Computed values

- monoclinic Sr₂La₂Ag₂SeS₅ [Cm]: SevenNet-0 (machine-learned potential) unit-cell volume 620.8 Å³, number of formula units Z 2, volume per atom 25.87 Å³
- Y5O [R-3m]: GGA-PBEsol unit cell volume (hexagonal axes) 456.3 Å³, number of formula units Z 3
- monoclinic AgHgCdTe₃ [C2/m]: r²SCAN unit cell volume 787.7 Å³, number of atoms in the cell 24
- KNa2H3 [Immm]: GGA-PBEsol conventional cell volume (12 atoms) 203.6 Å³
- ScCuS2 [P3m1]: SevenNet-0+D3(BJ) (machine-learned potential) volume of the unit cell (Z = 1) 70.55 Å³
- PbVO3 [P21/m]: GGA-PBEsol unit cell volume (Z = 2) 146.7 Å³, volume per atom 14.67 Å³
- monoclinic Cu₃AgCd₂Si₂Se₈ [C2]: HSE unit cell volume 751.0 Å³, number of formula units Z 2
- trigonal Bi₂Si₂Se₃I₂ [P-3m1]: r2SCAN+D4 volume of the conventional unit cell (Z = 1) 275.0 Å³, volume per atom 30.56 Å³
- orthorhombic Sr₃In₂SnGe [Imm2]: GGA-PBEsol cell volume V (14 atoms) 439.3 Å³
- cubic aluminium vanadate [F-43m]: LAK unit-cell volume 511.1 Å³, number of atoms in the cell 24, volume per atom 21.29 Å³
- cubic Sr₂CdOsO₆ [Fm-3m]: GGA-PBEsol unit cell volume (40 atoms) 550.1 Å³
- PrAs [Fm-3m]: r²SCAN unit cell volume (Z = 4) 226.2 Å³, volume per atom 28.28 Å³
- Nb2Mo5 [R-3m]: GGA-PBEsol unit cell volume (hexagonal axes) 333.7 Å³, number of atoms in the cell 21
- trigonal Cd₂AsCl [P3m1]: GGA-PBE conventional cell volume 123.1 Å³, number of atoms in the cell 4
- orthorhombic GaAlNBi [Pmm2]: GGA-PBEsol cell volume V (Z = 1) 77.51 Å³
- orthorhombic HfGe₂SiO₈ [Cmm2]: LDA volume of the conventional unit cell (24 atoms) 231.8 Å³
- CoRuO4 [I41md]: r2SCAN+U unit cell volume (Z = 4) 229.2 Å³, volume per atom 9.550 Å³
- orthorhombic ZrSi₂O₆ [C222]: PET-MAD-S 1.6 (machine-learned potential) cell volume V 306.3 Å³, number of atoms in the cell 18
- trigonal Pd₉InPb₂ [P-3m1]: PET-OMat-S (machine-learned potential) volume of the unit cell 205.1 Å³, number of atoms in the cell 12
- tetragonal SrIrBe [P4/nmm]: r2SCAN+rVV10 cell volume (Z = 2) 116.9 Å³
- orthorhombic Pb₃GeO₈ [Immm]: GGA-PBE unit cell volume (Z = 2) 320.8 Å³
- AgHg(CO3)F [P1]: r²SCAN unit cell volume (Z = 1) 91.77 Å³
- trigonal Na₄Ga₇N₆ [P3m1]: r²SCAN cell volume 267.9 Å³, number of formula units Z 1
- rhombohedral InNbCGe [R3m]: PET-MAD-S 1.6 (machine-learned potential) (remark: doubtful: it relaxed to a cell whose proportions differ from the given one's by over 8%) unit cell volume (hexagonal axes, 12 atoms) 231.1 Å³, volume per atom 19.26 Å³